{"formula": "MoO3", "sg": "#62", "case": "holes", "xc": "HSE06 with spin–orbit coupling", "peak relaxation-time-normalized power factor at 300 K [×10¹⁰ W/(m K² s)]": 30, "peak relaxation-time-normalized power factor at 600 K [×10¹⁰ W/(m K² s)]": 57, "peak relaxation-time-normalized power factor at 900 K [×10¹⁰ W/(m K² s)]": 76}
{"formula": "CuGa2AsS2", "sg": "I-4m2", "case": "electrons", "xc": "r2SCAN with spin–orbit coupling", "remark": "The undoped crystal's own electrons and holes change the coefficient by 10 μV/K or more up to 10¹⁸ per cm³ at 600 K and up to 10¹⁹ at 900 K, and the second set's often at heavier doping and lower temperature too. Those values hang on the gap, and on giving electrons and holes the same relaxation time. r2SCAN usually makes a gap too narrow. HSE06 gives these bands a gap of 1.14 eV", "peak relaxation-time-normalized power factor at 300 K [×10¹⁰ W/(m K² s)]": 1.3, "peak relaxation-time-normalized power factor at 600 K [×10¹⁰ W/(m K² s)]": 5.8, "peak relaxation-time-normalized power factor at 900 K [×10¹⁰ W/(m K² s)]": 18}
{"formula": "CuC3N3H4Br", "sg": "#2", "case": "holes", "xc": "HSE06 with spin–orbit coupling", "remark": "The holes are so heavy that they may hop rather than move in bands, which the calculation assumes", "peak relaxation-time-normalized power factor at 300 K [×10¹⁰ W/(m K² s)]": 7.4}
{"formula": "YB4", "sg": "#127", "case": "holes", "xc": "HSE06 with spin–orbit coupling", "peak relaxation-time-normalized power factor at 300 K [×10¹⁰ W/(m K² s)]": 0.14, "peak relaxation-time-normalized power factor at 600 K [×10¹⁰ W/(m K² s)]": 1.3, "peak relaxation-time-normalized power factor at 900 K [×10¹⁰ W/(m K² s)]": 3.6}
{"formula": "LaBiO3", "sg": "R3c", "case": "electrons", "xc": "r2SCAN with spin–orbit coupling", "peak relaxation-time-normalized power factor at 300 K [×10¹⁰ W/(m K² s)]": 20, "peak relaxation-time-normalized power factor at 600 K [×10¹⁰ W/(m K² s)]": 32, "peak relaxation-time-normalized power factor at 900 K [×10¹⁰ W/(m K² s)]": 38}
{"formula": "orthorhombic BeSiN2", "case": "holes", "xc": "HSE06 with spin–orbit coupling", "peak relaxation-time-normalized power factor at 300 K [×10¹⁰ W/(m K² s)]": 17, "peak relaxation-time-normalized power factor at 600 K [×10¹⁰ W/(m K² s)]": 45, "peak relaxation-time-normalized power factor at 900 K [×10¹⁰ W/(m K² s)]": 68}
{"formula": "GaAlSbAs", "sg": "R3m", "case": "electrons", "xc": "r2SCAN with spin–orbit coupling", "remark": "The undoped crystal's own electrons and holes change the coefficient by 10 μV/K or more up to 10¹⁹ per cm³ at 300 K, up to 10¹⁹ at 600 K and up to 10¹⁹ at 900 K, and the second set's often at heavier doping and lower temperature too. Those values hang on the gap, and on giving electrons and holes the same relaxation time. r2SCAN usually makes a gap too narrow. HSE06 gives these bands a gap of 0.04 eV; Its coefficient falls faster with doping than any band allows, so the sums have failed", "peak relaxation-time-normalized power factor at 300 K [×10¹⁰ W/(m K² s)]": 2.0, "peak relaxation-time-normalized power factor at 600 K [×10¹⁰ W/(m K² s)]": 5.7, "peak relaxation-time-normalized power factor at 900 K [×10¹⁰ W/(m K² s)]": 13}
{"formula": "TlLuS2", "sg": "#166", "case": "holes", "xc": "HSE06 with spin–orbit coupling", "peak relaxation-time-normalized power factor at 300 K [×10¹⁰ W/(m K² s)]": 3.2, "peak relaxation-time-normalized power factor at 600 K [×10¹⁰ W/(m K² s)]": 8.3, "peak relaxation-time-normalized power factor at 900 K [×10¹⁰ W/(m K² s)]": 15}
{"formula": "LaInPO", "sg": "#166", "case": "holes", "xc": "r2SCAN with spin–orbit coupling", "peak relaxation-time-normalized power factor at 300 K [×10¹⁰ W/(m K² s)]": 7.3, "peak relaxation-time-normalized power factor at 600 K [×10¹⁰ W/(m K² s)]": 14, "peak relaxation-time-normalized power factor at 900 K [×10¹⁰ W/(m K² s)]": 20}
{"formula": "ordered BeTe0.75Se0.25", "sg": "#115", "case": "free carriers (electrons)", "xc": "r2SCAN with spin–orbit coupling", "maximum PF/τ at 300 K with a Seebeck coefficient of at least 100 μV/K in magnitude [×10¹⁰ W/(m K² s)]": 6.1, "maximum PF/τ at 900 K with a Seebeck coefficient of at least 100 μV/K in magnitude [×10¹⁰ W/(m K² s)]": 43}
{"formula": "Ag4P2S7", "sg": "C2/c", "case": "electrons", "xc": "HSE06 with spin–orbit coupling", "peak relaxation-time-normalized power factor at 300 K [×10¹⁰ W/(m K² s)]": 7.4, "peak relaxation-time-normalized power factor at 600 K [×10¹⁰ W/(m K² s)]": 16}
{"formula": "KZn2(BO3)Cl2", "sg": "#155", "case": "holes", "xc": "HSE06 with spin–orbit coupling", "peak relaxation-time-normalized power factor at 300 K [×10¹⁰ W/(m K² s)]": 13, "peak relaxation-time-normalized power factor at 600 K [×10¹⁰ W/(m K² s)]": 21, "peak relaxation-time-normalized power factor at 900 K [×10¹⁰ W/(m K² s)]": 24}
{"formula": "BaP10", "sg": "#36", "case": "free carriers (electrons)", "xc": "r2SCAN with spin–orbit coupling", "peak relaxation-time-normalized power factor at 300 K [×10¹⁰ W/(m K² s)]": 16, "peak relaxation-time-normalized power factor at 600 K [×10¹⁰ W/(m K² s)]": 28, "peak relaxation-time-normalized power factor at 900 K [×10¹⁰ W/(m K² s)]": 33}
{"formula": "LuSBr", "sg": "#59", "case": "free carriers (electrons)", "xc": "r2SCAN with spin–orbit coupling", "peak relaxation-time-normalized power factor at 300 K [×10¹⁰ W/(m K² s)]": 17, "peak relaxation-time-normalized power factor at 600 K [×10¹⁰ W/(m K² s)]": 48, "peak relaxation-time-normalized power factor at 900 K [×10¹⁰ W/(m K² s)]": 76}
{"formula": "SrTi(PO4)2", "sg": "C2/c", "case": "holes", "xc": "HSE06 with spin–orbit coupling", "peak relaxation-time-normalized power factor at 300 K [×10¹⁰ W/(m K² s)]": 19, "peak relaxation-time-normalized power factor at 600 K [×10¹⁰ W/(m K² s)]": 29, "peak relaxation-time-normalized power factor at 900 K [×10¹⁰ W/(m K² s)]": 30}
{"formula": "O3-NaScO2", "case": "holes", "xc": "HSE06 with spin–orbit coupling", "peak relaxation-time-normalized power factor at 300 K [×10¹⁰ W/(m K² s)]": 30, "peak relaxation-time-normalized power factor at 600 K [×10¹⁰ W/(m K² s)]": 57, "peak relaxation-time-normalized power factor at 900 K [×10¹⁰ W/(m K² s)]": 73}